## Al10Co2NiTi (space group I4/mmm)
MACE-MPA-0 (machine-learned potential) results
unit cell volume (28 atoms): 417.1 Å³
volume per atom: 14.90 Å³

## geikielite (TiMgO3) (space group R-3)
DFT (PBE) results
unit cell volume (hexagonal axes, 30 atoms): 316.4 Å³
volume per atom: 10.55 Å³

## Hf2N (space group P4_2/mnm)
DFT-LDA results
unit cell volume (Z = 2): 88.29 Å³

## In5IrPr (space group P4/mmm)
DFT (r2SCAN) results
unit cell volume (7 atoms): 166.3 Å³

## GaAl3P3As (space group Amm2)
DFT (PBE) results
unit cell volume (16 atoms): 346.4 Å³

## 1T-TaSe2
rev-vdW-DF2 results
unit cell volume: 65.34 Å³
number of atoms in the cell: 3

## FeOF (space group P1)
r²SCAN+U results
unit cell volume (36 atoms): 401.0 Å³

## MnCaBa4Si8B4O28 (space group Fmm2)
PBE0 results
unit cell volume (184 atoms): 2436 Å³